r2SCAN+D3(BJ) gives Zr2Al (Amm2) a N(E) within ~0.4 eV of E_F of 0.734 states/eV per atom.
HSE gives Ag substituting for Cu in MgCu4In (F-43m) (1 in 16) a N(E) within ~0.4 eV of E_F of 0.330 states/eV per atom.